LaPaO4 [R-3m], temperature: 300
functional: Boltzmann equation in r2SCAN
r²SCAN-calculated mean κ_ph at 300 K: 9.6 W m-1 K-1

CsGaO2 [Fd-3m]
functional: DFT (r2SCAN)
computed electronic band gap: 3.8 eV

WMoS2Te2 [Cm], sheet, 1 layer
functional: PBE+D3(BJ)
cleaving energy: 0.7 J/m²

TiVF8 [P4/mmm]
functional: r2SCANh
magnetic moment per atom: 0.0 Bohr magnetons per atom

Ca2ZnN2 [I4/mmm]
functional: DFT (PBE)
electron effective mass m*: 1.28 mₑ

Rb4CuO4 [Cm]
functional: DFT (r2SCAN)
density: 4.29 g/cm3
atomisation energy per atom: 3.14 eV/atom

LiRuIn2 [Fm-3m]
functional: DFT (r2SCAN)
magnetic moment per atom: 0.0 Bohr magnetons per atom

CsCl-type CaCd
functional: DFT (PBEsol)
density of electronic states g(E) within roughly 0.2 eV on either side of the Fermi level: 0.640 states/eV per atom
avg. Fermi velocity v_F: 7.046 10⁵ m/s
direction-averaged Drude plasma frequency: 6.155 eV
direction-averaged ρλ: 10.64 10⁻¹⁶ Ω m²

TlMgPS4 [I222], gap: HSE06, wavelength: 589, thickness: 500
functional: r2SCAN+rVV10
computed Kane energy E_P of the lowest direct interband transition: 0.00 eV

Nb2WMo(010) slab [Cmmm], 4.5 Å slab
functional: DFT (r2SCAN)
WF: 4.6 eV

chalcopyrite CdSnAs2 [I-42d]
functional: r2SCAN with spin-orbit coupling
r²SCAN band gap including spin–orbit coupling: 0.00 eV
observed: band gap = 0.26 eV (chalcopyrite, 298 K)

high-temperature monoclinic BiPO4
functional: r2SCAN+rVV10
density: 6.34 g/cm3
decomposition energy (negative if stable): 10 meV per atom
atomisation energy per atom: 5.06 eV/atom
observed: density = 6.323 g/cm³